## rhombohedral HfZr3Ru4 in No. 166
DFT-r2SCAN results
volume of the conventional unit cell (hexagonal axes): 412.8 Å³
number of formula units Z: 3

## tetragonal CoSn2 in No. 140
DFT-PBE results
volume of the conventional unit cell: 223.2 Å³
number of formula units Z: 4
volume per atom: 18.60 Å³

## tetragonal TiRuAl5 in No. 123
PET-OMAD-S (machine-learned potential) results
unit cell volume (Z = 1): 111.3 Å³

## tetragonal KInTe2 in No. 122
DFT-HSE06 results
volume of the conventional unit cell: 664.2 Å³
number of formula units Z: 4